DFT results

Calculations on Lu3 Os1 (Pnma, #62) with r²SCAN yield a partial DOS of Lu 5d states at E_F per eV and Lu atom of 0.61, a partial DOS of Lu 4f states at E_F per eV and Lu atom of 0.003 and a partial DOS of Os 5d states at E_F per eV and Os atom of 0.23.